## PbPdTi6 in Pm-3
PET-OMAD-S (machine-learned potential) results
unit cell volume: 132.9 Å³
number of formula units Z: 1

## GaPd2Ti2Sb in I-42d
SevenNet-0 (machine-learned potential) results
unit cell volume (24 atoms): 454.8 Å³